Calculations on MnFe6Pt in Pmm2, no. 25 with MGGAC yield a DOS near EF (about ±0.4 eV) of 0.624 states/eV per atom, a degree of spin polarisation around EF of -49.88 % and a maximum site-projected spin moment of 3.350 μ_B.
Calculations on MgAgAs in P4/nmm, no. 129 with HSE06 yield a DOS near EF (about ±0.4 eV) of 0.046 states/eV per atom.
Calculations on HfNbTa2C4 in P-1, no. 2 with HSE12+SOC yield a DOS near EF (about ±0.4 eV) of 0.240 states/eV per atom.
With HSE06, we obtain for BaEuRu2Ir2Ge4 in C222, no. 21 a DOS near EF (about ±0.4 eV) of 0.301 states/eV per atom, a degree of spin polarisation around EF of 3.76 %, a maximum site-projected spin moment of 6.968 μ_B and an energy relative to the composition-weighted average of BaRuIrGe2 and EuRuIrGe2 in their I-4m2 forms of 16.55 meV atom⁻¹.
With LDA, we obtain for ZrRu2Sn in Fm-3m a DOS near EF (about ±0.4 eV) of 0.214 states/eV per atom.
With HSE06, we obtain for Ca9Te2Se in C2/m a DOS near EF (about ±0.4 eV) of 0.521 states/eV per atom.
Calculations on La5Ag2Sn in I4/mcm, no. 140 with r2SCAN+SOC yield a DOS near EF (about ±0.4 eV) of 1.191 states/eV per atom.
With HSE06+D3(BJ), we obtain for TiMo2NbS8 in Imm2, no. 44 a DOS near EF (about ±0.4 eV) of 0.085 states/eV per atom, a degree of spin polarisation around EF of 36.91 % and a maximum site-projected spin moment of 0.417 μ_B.
With PBEsol, we obtain for Mn2Al5Cd7 in C2, no. 5 a DOS near EF (about ±0.4 eV) of 0.469 states/eV per atom, a degree of spin polarisation around EF of -30.33 % and a maximum site-projected spin moment of 1.937 μ_B.
Calculations on platinum on the titanium site in L12 TiIr3 in Pm-3m, no. 221 (1 in 8) with PBEsol yield a DOS near EF (about ±0.4 eV) of 0.747 states/eV per atom.
With HSE06, we obtain for the neutral platinum vacancy in Mg2PtGaO6 in R3, no. 146 (40-atom cell) (remark: doubtful: the run may have ended in a false, metastable or unconverged electronic or spin state) a DOS near EF (about ±0.4 eV) of 0.243 states/eV per atom.
With MS-B86bl, we obtain for Ir6Zn3Al2Ga in Immm, no. 71 a DOS near EF (about ±0.4 eV) of 0.322 states/eV per atom and an energy relative to the composition-weighted average of Ir2ZnGa and Ir2ZnAl in their Fm-3m forms of -2.023 meV atom⁻¹.
With r2SCAN, we obtain for BaPb3 in R-3m, no. 166 a DOS near EF (about ±0.4 eV) of 0.470 states/eV per atom.
Calculations on FeGaGe in Fddd, no. 70 with HSE06 yield a DOS near EF (about ±0.4 eV) of 0.291 states/eV per atom, a degree of spin polarisation around EF of -0.05 % and a maximum site-projected spin moment of 2.228 μ_B.
With mBEEF, we obtain for NiPtSi in P4/nmm a DOS near EF (about ±0.4 eV) of 0.166 states/eV per atom.
Calculations on HfVO4 in I41md with PBEsol yield a DOS near EF (about ±0.4 eV) of 0.357 states/eV per atom, a degree of spin polarisation around EF of 93.79 % and a maximum site-projected spin moment of 0.990 μ_B.
With HSE06, we obtain for RuPd3Si2Ge2 in Pm a DOS near EF (about ±0.4 eV) of 0.203 states/eV per atom.
With HSEsol, we obtain for MoPtNi2 in Pnma, no. 62 a DOS near EF (about ±0.4 eV) of 0.514 states/eV per atom.
With r2SCAN-L, we obtain for Co6Mg3Al2Si in Immm (at 1.5 GPa) a DOS near EF (about ±0.4 eV) of 0.497 states/eV per atom.
Calculations on Ni2PdSn4 in C2/m with r2SCAN yield a DOS near EF (about ±0.4 eV) of 0.341 states/eV per atom.
With rev-vdW-DF2, we obtain for Hf2Ti2S5Se3 in Pm, no. 6 a DOS near EF (about ±0.4 eV) of 0.222 states/eV per atom.
With LDA, we obtain for V substituting for Mo in MoNi5 in F-43m (12.5% V) a DOS near EF (about ±0.4 eV) of 1.006 states/eV per atom.
With SG4, we obtain for SnGe5 in P-3m1, no. 164 (remark: doubtful) a DOS near EF (about ±0.4 eV) of 0.145 states/eV per atom.
Calculations on BaZn2AlSi in Fmm2, no. 42 with r2SCAN+SOC yield a DOS near EF (about ±0.4 eV) of 0.312 states/eV per atom.